formula  space group  theory  valence-band hole effective mass within the ab plane [m0]  hole effective mass along the c axis [m0]
CaMoN2  P63/mmc  DFT-r2SCAN  0.19  1.0